1. Ti2Ni2Ga (space group Immm): DFT-r2SCAN cell volume V (Z = 2) 138.2 Å³
2. RhPtTi2 (space group P4/mmm): PET-OMat-S (machine-learned potential) unit cell volume 61.91 Å³, number of atoms in the cell 4
3. CdSSeZn (space group P3m1, trigonal): Stillinger-Weber (force field) cell volume 94.40 Å³, number of atoms in the cell 4
4. Ba2FeTaO6 (space group P4/mmm): DFT-r2SCAN (remark: not the ground state) unit cell volume (10 atoms) 134.8 Å³
5. Sc3HfAl8 (space group R3m): DFT-r2SCAN cell volume V (hexagonal axes) 637.9 Å³, number of atoms in the cell 36
6. CuGaScTi (space group P4mm, tetragonal): DFT-r2SCAN unit cell volume (Z = 1) 65.15 Å³
7. Sc2CoGaC (space group P4/mmm): DFT-r2SCAN unit-cell volume 76.00 Å³, number of formula units Z 1
8. RaO (space group Fm-3m): DFT-r2SCAN unit-cell volume (8 atoms) 188.2 Å³
9. Hf6CrMn3Ga2N2 (space group Imma): DFT-r2SCAN volume of the conventional unit cell (56 atoms) 860.7 Å³
10. Na3S2O (space group P3): DFT-PBE unit cell volume (Z = 2) 238.4 Å³
11. CuMnO₆Sr₃ (space group C2/c, monoclinic): r²SCAN+U cell volume (44 atoms) 581.2 Å³
12. ClGaSe (space group Pmn2₁, orthorhombic): r²SCAN+rVV10 unit cell volume (6 atoms) 153.8 Å³
13. Hf₂N₄Y₃ (space group C2/m, monoclinic): DFT-r2SCAN cell volume V 270.7 Å³, number of atoms in the cell 18
14. AlGaP₂ (space group P3m1, trigonal): MACE-MPA-0 (machine-learned potential) unit cell volume 83.76 Å³, number of formula units Z 1, volume per atom 20.94 Å³
15. CoF₆Zn₂ (space group R3̄m, rhombohedral): r²SCAN+U conventional cell volume (hexagonal axes) 329.4 Å³, number of atoms in the cell 27
16. cubic antiperovskite Ba₃OSn: MACE-MPA-0 (machine-learned potential) cell volume V (Z = 1) 165.8 Å³
17. As₂PbSb₂SnZn₂ (space group C2, monoclinic): DFT-PBEsol conventional cell volume 458.2 Å³, number of formula units Z 2, volume per atom 28.64 Å³
18. NbSi₄Ti (space group Amm2, orthorhombic): DFT-PBEsol unit cell volume 171.7 Å³, number of formula units Z 2
19. F₆HgSi (space group R3̄, rhombohedral): DFT-r2SCAN cell volume (hexagonal axes, Z = 3) 299.0 Å³, volume per atom 12.46 Å³
20. MoPd5Cu2 (space group Fmmm): DFT-PBEsol (remark: doubtful: it relaxed to a cell whose proportions differ from the given one's by over 8%) unit-cell volume 441.4 Å³, number of formula units Z 4
21. FeMn₂S₄ (space group C2/m, monoclinic): SevenNet-l3i5 (machine-learned potential) unit cell volume 184.4 Å³, number of formula units Z 2, volume per atom 13.17 Å³
22. Nb₂O₅ (space group Pbam, orthorhombic): SevenNet-0 (machine-learned potential) (remark: doubtful: it relaxed to a cell whose proportions differ from the given one's by over 8%) cell volume 264.2 Å³, number of formula units Z 2
23. Al₂NiRu (space group I4̄m2, tetragonal): HSEsol conventional cell volume 100.2 Å³, number of formula units Z 2
24. BaSeSO6 (space group R3): DFT (LDA) volume of the unit cell (hexagonal axes) 541.7 Å³, number of atoms in the cell 27
25. Al₃Ca₂GaTe₈ (space group C2, monoclinic): PET-OMAD-S (machine-learned potential) (remark: doubtful: it relaxed to a cell whose proportions differ from the given one's by over 8%) unit-cell volume 894.2 Å³, number of formula units Z 2
26. LiNpI6 (space group P-31m): r²SCAN+rVV10 unit-cell volume (Z = 1) 315.3 Å³
27. HfPbSe₃ (space group Amm2, orthorhombic): DFT-PBEsol unit cell volume (10 atoms) 282.2 Å³, volume per atom 28.22 Å³
28. rock-salt CaSe (space group Fm3̄m, cubic): DFT-r2SCAN cell volume 208.8 Å³, number of atoms in the cell 8, volume per atom 26.10 Å³
29. GaIrZr₄ (space group I422, tetragonal): DFT-PBEsol volume of the unit cell (12 atoms) 233.3 Å³
30. CuCd2AlS4 (space group I-42m): DFT-HSE06 unit-cell volume 350.7 Å³, number of atoms in the cell 16, volume per atom 21.92 Å³
31. scheelite-type BaO₄W: r²SCAN+rVV10 unit-cell volume 397.0 Å³, number of formula units Z 4
32. GaGe₂O₅ (space group C2, monoclinic): DFT-r2SCAN unit cell volume (Z = 4) 541.8 Å³